compound  space group  method  result
orthorhombic Se  C2221  r²SCAN+rVV10  unit cell volume (8 atoms) 233.8 Å³
trigonal Na2AlSi3ON5  P31  r²SCAN  unit-cell volume (Z = 3) 384.8 Å³
fluorite CaF2  -  SCAN  unit cell volume (12 atoms) 159.2 Å³
orthorhombic Ba6Sb2N  Cmce  r²SCAN+rVV10  volume of the unit cell 1462 Å³; number of formula units Z 4
α-VO(SO4)  -  r²SCAN+U  unit cell volume 158.9 Å³; number of atoms in the cell 14
rhombohedral SrHgF3  R3c  PET-MAD-S 1.6 (machine-learned potential)  cell volume V (hexagonal axes) 569.3 Å³; number of atoms in the cell 30
monoclinic Y2Ag2Cd3  C2/m  r²SCAN  volume of the unit cell 317.1 Å³; number of atoms in the cell 14
SmOBr  P4/nmm  PBE  unit cell volume (6 atoms) 144.9 Å³